DFT results

1. Au<sub>6</sub>Ge<sub>5</sub> (C2/m, no. 12): GGA-PBEsol average DOS within approximately ±0.4 eV of the Fermi level 0.346 states/eV per atom
2. WMo2ReSe8 (Pm): HSE06+D3(BJ) average DOS within approximately ±0.4 eV of the Fermi level 0.278 states/eV per atom
3. Y<sub>4</sub>RuIr (C2/c, no. 15), palladium dopant on an iridium site, 1 out of 4: r2SCAN+SOC average DOS within approximately ±0.4 eV of the Fermi level 0.799 states/eV per atom
4. CaCu<sub>2</sub>O<sub>3</sub> (Pmmn, no. 59), rhodium dopant on a copper site, dopant: Rh, 12.5%: rev-vdW-DF2 average DOS within approximately ±0.4 eV of the Fermi level 0.434 states/eV per atom